Computed values

With DFT (r2SCAN), we obtain for BaMgGeO4 (P63) a unit cell volume of 225.4 Å³ and a number of formula units Z of 2.

Calculations on yttrium scandium indium nitride (YSc2InN4) (Cmmm) with WC yield a unit cell volume (16 atoms) of 197.1 Å³.

Calculations on zirconium titanium carbide (ZrTi2C) (P63/mmc) with PET-OMAD-S (machine-learned potential) yield a unit cell volume of 121.8 Å³, a number of formula units Z of 2 and a volume per atom of 15.22 Å³.

Calculations on ordered Mg0.5Zn0.5S0.75Te0.25 (Cmmm) with PBEsol+D3(BJ) yield a unit cell volume of 284.7 Å³ and a number of atoms in the cell of 16.

Calculations on stannite-type Cu2HgSiTe4 with DFT (PBEsol) yield a unit cell volume (Z = 2) of 440.4 Å³.

With DFT (r2SCAN), we obtain for Nb3SnH2 (P42/mmc) a unit cell volume of 159.6 Å³ and a number of atoms in the cell of 12.

With DFT (r2SCAN), we obtain for the Ti-Mo compound TiMo4 (R-3m) a unit cell volume (hexagonal axes, 15 atoms) of 234.1 Å³.

Calculations on W7Nb (Pm-3) with GFN1-xTB (tight binding) yield a unit cell volume of 139.3 Å³ and a number of formula units Z of 1.

With DFT (r2SCAN), we obtain for platinum germanide (Pt2Ge3) (P63/mmc) a unit cell volume of 177.7 Å³ and a number of atoms in the cell of 10.

With DFT (r2SCAN), we obtain for CsGeTaS5 (P-1) a unit cell volume (Z = 2) of 441.0 Å³.

With DFT (r2SCAN), we obtain for Tl3TcO5 (P63mc) a unit cell volume of 367.9 Å³ and a number of formula units Z of 2.

With r2SCANh, we obtain for KScCdF6 (P312) a unit cell volume (Z = 1) of 154.8 Å³ and a volume per atom of 17.20 Å³.

Calculations on KAsSe2 (P-1) with r2SCAN+rVV10 yield a unit cell volume (Z = 2) of 241.8 Å³.

Calculations on wurtzite AlP with MACE-MPA-0 (machine-learned potential) yield a unit cell volume (4 atoms) of 83.18 Å³.

Calculations on GaAlPSb (Pmm2) with PET-MAD-S 1.6 (machine-learned potential) yield a unit cell volume of 98.03 Å³ and a number of atoms in the cell of 4.

With hybrid DFT (HSE06), we obtain for TiTaOs4AlSi (P4/mmm) a unit cell volume (8 atoms) of 112.5 Å³.